Calculated properties

amorphous Ta$_{2}$O$_{5}$, Cl$_\text{O}$, mean over sites | HSE06 (remark: this method failed its lab check; a learned potential made the glass) | transition level ε(1+/0) measured from the VBM: 4.55 eV | transition level ε(1+/0) measured down from the CBM: 0.34 eV
Al$_{3}$Au$_{9}$Sr (C2/m, monoclinic) | r²SCAN | mean atoms-in-molecules (AIM) basin volume for Sr: 17.1 Å^3 | mean atoms-in-molecules (AIM) basin volume for Au: 22.3 Å^3 | mean atoms-in-molecules (AIM) basin volume for Al: 6.8 Å^3
Y$_{5}$O (R-3m, rhombohedral) | optPBE-vdW | mean atomic volume: 26.4 Å³/atom
RuBiTe (P2$_{1}$/c, monoclinic) | r²SCAN | net spin moment: 0.00 μ_B/atom
LaBaNaCl$_{6}$ (P3, trigonal) | PBEsol | C$_{33}$: 56.83 GPa | C$_{44}$: 21.97 GPa | Poisson's ratio (Hill): 0.296 | longitudinal wave velocity of the polycrystalline aggregate: 3.978 km s⁻¹ | speed of sound (shear waves, polycrystal): 2.141 km s⁻¹ | Debye temperature from elastic constants: 242.6 K
CoTa4Te4 (Pbam) | r2SCAN+rVV10 | mean atomic volume: 25.9 Å³/atom
AlTlMgTe$_{4}$ (I-4, tetragonal) | PET-OMAD-S (machine-learned potential) | E$_{form}$: -0.39 eV/atom
Sr2HoIrO6 (C2/m) | r²SCAN | local magnetic moment on Ir excluding 4f moments: 0.86 μ_B